Computed values

r2SCAN+U+rVV10 gives KTl2CrBr6 (R-3) an EFG tensor eigenvalue Vzz for K of 1.29 ×10²¹ V/m², an EFG asymmetry parameter η at the K site of 0.00, an abs(CQ) for K of 1.88 MHz, a highest-frequency K NQR line of 0.939 MHz, an EFG tensor eigenvalue Vzz for Tl of 2.16 ×10²¹ V/m² and an EFG asymmetry parameter η at the Tl site of 0.00.